* CaMnF6 [C2/m]: r2SCAN+U density 2.86 g/cm³; vs expt.: CaMnF6 (LiSbF6 type, R-3): density = 3.07 g/cm³ (powder, X-ray density)
* a-(SiO2)0.795(Al2O3)0.205: r2SCAN+rVV10 (remark: a learned potential made the glass) density 2.376 g/cm³, Young's modulus 80.783 GPa, mean coordination of the cations 4.009, mean bond length 1.667 Å, formation energy -2.992 eV/atom
* tetragonal indium nitride [P4_2/mnm]: r2SCAN density 6.56 g/cm³, cohesive energy 3.65 eV/atom; vs expt.: InN (wurtzite, P63mc): density = 6.78 g/cm³, cohesive energy = 3.99 eV per atom
* cubic intermetallic Hf12Re3Ir49 [Fm-3m]: r2SCAN density 20.87 g/cm³, energy above competing phases -3 meV/atom, cohesive energy 7.68 eV/atom, states at Fermi level 0.45 per eV per atom
* RbSr2BiO5 [Immm]: r2SCAN+rVV10 density 5.96 g/cm³, energy above competing phases -29 meV/atom, cohesive energy 4.57 eV/atom
* Ba3Sb2O8 [R-3m]: r2SCAN density 5.70 g/cm³, energy above competing phases 60 meV/atom, cohesive energy 4.94 eV/atom
* CaAuGaO4 [Pnna]: r2SCAN density 6.97 g/cm³, energy above competing phases 59 meV/atom, cohesive energy 4.60 eV/atom
* cubic strontium tin selenide SrSnSe3 [Pm-3m]: r2SCAN density 5.007 g/cm³, mean distance to the nearest neighbour 2.857 Å, lattice constant a 5.278 Å, mean distance from the Se site to its 2 nearest neighbours 2.639 Å